DFT results

| Formula | Space group | Case | Method | Result |
|---|---|---|---|---|
| TcSrO3 | Imma | Vac(O)⁰ defect (6-fold site), 30-atom supercell | HSE12s | electronic density of states near the Fermi level (within about 0.4 eV) 0.364 states/eV per atom |
| Ba2La4FeCo | R3m | 2 + 2 superlattice | r²SCAN | electronic density of states near the Fermi level (within about 0.4 eV) 1.120 states/eV per atom |
| SnCu4Au | F-43m | Vac(Au)⁰ defect, 24-atom supercell | r²SCAN | electronic density of states near the Fermi level (within about 0.4 eV) 0.370 states/eV per atom |
| NiPtFe2 | I4/mmm | - | GGA-PBEsol | electronic density of states near the Fermi level (within about 0.4 eV) 0.807 states/eV per atom; spin polarization near E_F -21.68 %; maximum local spin moment 2.731 μB |
| hcp Co | P6_3/mmc | Hf(Co) defect, site fraction 1/36 | GGA-PBEsol | electronic density of states near the Fermi level (within about 0.4 eV) 0.997 states/eV per atom; spin polarization near E_F -47.66 %; maximum local spin moment 1.681 μB |
| BiSnCuCo | P3m1 | Vac(Cu)⁰ defect, 36-atom supercell | DFT-LDA | electronic density of states near the Fermi level (within about 0.4 eV) 0.718 states/eV per atom |
| Hf4NbS8Te2 | P3m1 | - | MVS | electronic density of states near the Fermi level (within about 0.4 eV) 0.278 states/eV per atom |
| TiTaP | Pnma | - | GGA-PBEsol | electronic density of states near the Fermi level (within about 0.4 eV) 0.415 states/eV per atom |